Simulation summary

According to r²SCAN, Hf4Zr3N8 in C2/m has a mean Bader effective charge QB of Hf of 2.21 e, a mean Bader effective charge QB of Zr of 2.10 e and a mean Bader effective charge QB of N of -1.89 e.

According to r²SCAN, Sr2Pd12P7 in P-3 has a mean Bader effective charge QB of Sr of 1.39 e, a mean Bader effective charge QB of Pd of -0.08 e and a mean Bader effective charge QB of P of -0.25 e.

At the r²SCAN level, double perovskite Ba2LuRuO6 shows a mean Bader effective charge QB of Ba of 1.58 e, a mean Bader effective charge QB of Lu of 2.17 e, a mean Bader effective charge QB of Ru of 2.13 e and a mean Bader effective charge QB of O of -1.24 e.

At the r²SCAN level, Sc2VPd9 in P4/mmm shows a mean Bader effective charge QB of Sc of 1.66 e, a mean Bader effective charge QB of V of 1.29 e and a mean Bader effective charge QB of Pd of -0.51 e.

At the r²SCAN level, SrHfO3 in R-3 shows a mean Bader effective charge QB of Sr of 1.62 e, a mean Bader effective charge QB of Hf of 2.66 e and a mean Bader effective charge QB of O of -1.43 e.

At the r²SCAN level, Y5AlSe4 in I4/m shows a mean Bader effective charge QB of Y of 1.66 e, a mean Bader effective charge QB of Al of -1.96 e and a mean Bader effective charge QB of Se of -1.58 e.

At the r2SCAN+rVV10 level, Zr2SiAsSe2 in P-4m2 shows a mean Bader effective charge QB of Zr of 1.75 e, a mean Bader effective charge QB of Si of -0.35 e, a mean Bader effective charge QB of As of -0.95 e and a mean Bader effective charge QB of Se of -1.10 e.

At the r2SCAN+rVV10 level, Cs2ZnTiS4 in Fddd shows a mean Bader effective charge QB of Cs of 0.83 e, a mean Bader effective charge QB of Zn of 0.87 e, a mean Bader effective charge QB of Ti of 1.76 e and a mean Bader effective charge QB of S of -1.07 e.

At the r2SCAN+rVV10 level, Nb2NiSe5 in Cmcm shows a mean Bader effective charge QB of Ni of 0.09 e, a mean Bader effective charge QB of Nb of 1.66 e and a mean Bader effective charge QB of Se of -0.68 e.

According to r²SCAN, Cs4UO5 in I4/m has a mean Bader effective charge QB of Cs of 0.82 e, a mean Bader effective charge QB of U of 2.90 e and a mean Bader effective charge QB of O of -1.23 e.

At the r²SCAN level, ordered Mg1.5Zn3.5Cu in R-3m shows a mean Bader effective charge QB of Mg of 1.56 e, a mean Bader effective charge QB of Cu of -0.52 e and a mean Bader effective charge QB of Zn of -0.52 e.

At the r²SCAN level, ScPaVO6 in C2 shows a mean Bader effective charge QB of Sc of 2.10 e, a mean Bader effective charge QB of Pa of 3.05 e, a mean Bader effective charge QB of V of 2.20 e and a mean Bader effective charge QB of O of -1.23 e.